Ga₂Rh₄FeMg (space group P4/mmm) | r2SCAN | convex hull distance ΔE_hull: 0.0 meV atom⁻¹ | E_coh: 4.89 eV per atom | total DOS at the Fermi energy: 0.15 per eV per atom | bare electronic specific heat coefficient γ: 2.88 mJ/(mol K²) | density: 9.63 g/cm3
PdCa₂Na₃O₆ (space group C2/m) | r2SCAN | convex hull distance ΔE_hull: 48 meV atom⁻¹ | E_coh: 4.23 eV per atom | total DOS at the Fermi energy: 0.51 per eV per atom | bare electronic specific heat coefficient γ: 14.3 mJ/(mol K²) | density: 3.88 g/cm3
Bi₄Ga₂Ca₃ (space group C2/c) | r2SCAN+rVV10 | convex hull distance ΔE_hull: 68 meV atom⁻¹ | E_coh: 3.13 eV per atom | total DOS at the Fermi energy: 0.03 per eV per atom | bare electronic specific heat coefficient γ: 0.63 mJ/(mol K²) | density: 6.50 g/cm3 | formation energy with SOC: -0.568 eV per atom
AuNb₂B₂ (space group Cmmm) | r2SCAN | convex hull distance ΔE_hull: 89 meV atom⁻¹ | E_coh: 6.32 eV per atom | total DOS at the Fermi energy: 0.35 per eV per atom | bare electronic specific heat coefficient γ: 4.10 mJ/(mol K²) | density: 10.56 g/cm3 | formation energy with SOC: -0.603 eV per atom
PdIrLaSi₂ (space group I4̄m2) | r2SCAN | convex hull distance ΔE_hull: 72 meV atom⁻¹ | E_coh: 5.87 eV per atom | total DOS at the Fermi energy: 0.71 per eV per atom | bare electronic specific heat coefficient γ: 8.35 mJ/(mol K²) | density: 9.16 g/cm3 | formation energy with SOC: -0.969 eV per atom
RuTi₂B₂ (space group P4/mbm) | r2SCAN | convex hull distance ΔE_hull: 48 meV atom⁻¹ | E_coh: 6.57 eV per atom | total DOS at the Fermi energy: 0.17 per eV per atom | bare electronic specific heat coefficient γ: 1.95 mJ/(mol K²) | density: 6.67 g/cm3
In₆Sc₅Y (space group Immm) | r2SCAN | convex hull distance ΔE_hull: 11 meV atom⁻¹ | E_coh: 3.78 eV per atom | total DOS at the Fermi energy: 0.56 per eV per atom | bare electronic specific heat coefficient γ: 15.7 mJ/(mol K²) | density: 6.03 g/cm3
AlIrRhHf (space group F4̄3m) | r2SCAN | convex hull distance ΔE_hull: 49 meV atom⁻¹ | E_coh: 6.69 eV per atom | total DOS at the Fermi energy: 0.65 per eV per atom | bare electronic specific heat coefficient γ: 6.16 mJ/(mol K²) | density: 13.41 g/cm3 | formation energy with SOC: -1.058 eV per atom
SnCu₄Ti (space group F4̄3m) | r2SCAN | convex hull distance ΔE_hull: 89 meV atom⁻¹ | E_coh: 3.95 eV per atom | total DOS at the Fermi energy: 0.39 per eV per atom | bare electronic specific heat coefficient γ: 5.52 mJ/(mol K²) | density: 8.30 g/cm3 | formation energy with SOC: -0.032 eV per atom
PtTi₆Sb₂ (space group P6̄2m) | r2SCAN | convex hull distance ΔE_hull: 29 meV atom⁻¹ | E_coh: 4.93 eV per atom | total DOS at the Fermi energy: 0.77 per eV per atom | bare electronic specific heat coefficient γ: 16.29 mJ/(mol K²) | density: 7.41 g/cm3 | formation energy with SOC: -0.618 eV per atom
RhNi₂MnN (space group P4/mmm) | r2SCAN | convex hull distance ΔE_hull: 89 meV atom⁻¹ | E_coh: 4.70 eV per atom | total DOS at the Fermi energy: 0.69 per eV per atom | bare electronic specific heat coefficient γ: 8.15 mJ/(mol K²) | density: 8.71 g/cm3
SnAlPd₂ (space group P4/mmm) | r2SCAN | convex hull distance ΔE_hull: 112 meV atom⁻¹ | E_coh: 4.37 eV per atom | total DOS at the Fermi energy: 0.25 per eV per atom | bare electronic specific heat coefficient γ: 2.32 mJ/(mol K²) | density: 9.10 g/cm3 | formation energy with SOC: -0.597 eV per atom
In₂YSr (space group P4/mmm) | r2SCAN | convex hull distance ΔE_hull: 18 meV atom⁻¹ | E_coh: 3.25 eV per atom | total DOS at the Fermi energy: 0.55 per eV per atom | bare electronic specific heat coefficient γ: 5.20 mJ/(mol K²) | density: 5.67 g/cm3
Ni₂Co₅ (space group C2/m) | r2SCAN | convex hull distance ΔE_hull: 24 meV atom⁻¹ | E_coh: 4.70 eV per atom | total DOS at the Fermi energy: 0.79 per eV per atom | bare electronic specific heat coefficient γ: 13.09 mJ/(mol K²) | density: 9.17 g/cm3
Eu2ZnAl7 (space group P4mm) | r2SCAN | convex hull distance ΔE_hull: 0.0 meV atom⁻¹ | E_coh: 3.45 eV per atom | total DOS at the Fermi energy: 0.25 per eV per atom | bare electronic specific heat coefficient γ: 5.9 mJ/(mol K²) | density: 4.54 g/cm3
SnAlV₆ (space group Pm3̄) | r2SCAN | convex hull distance ΔE_hull: 59 meV atom⁻¹ | E_coh: 4.51 eV per atom | total DOS at the Fermi energy: 0.81 per eV per atom | bare electronic specific heat coefficient γ: 15.28 mJ/(mol K²) | density: 6.22 g/cm3 | formation energy with SOC: -0.153 eV per atom